| crystal | symmetry | method | result |
|---|---|---|---|
| Pt2HfSn | Cmcm | r2SCAN | bare conduction-electron plasma energy Ep 4.33 eV; minimum unscreened plasma energy over polarizations 3.64 eV; ħω of the lowest plasmon 12.98 eV; solar-weighted absorptance of an optically thick sample 45 %; visible light transmittance of a 10 nm film 23 %; width of the photon-energy range with hyperbolic dispersion 0.00 eV |
| HfTiSnC | P6̄m2 | r2SCAN | plasma frequency 4.82 eV; square root of the mean-square Fermi velocity 6.12 ×10⁵ m/s; product of electrical resistivity ρ and carrier mean free path λ 13.8 ×10⁻¹⁶ Ω m²; minimum plasma energy ħω_p 3.29 eV; largest intraband plasma frequency 5.42 eV; electrical resistivity times electron mean free path (ρ·λ) for transport along the best axis 11.1 ×10⁻¹⁶ Ω m² |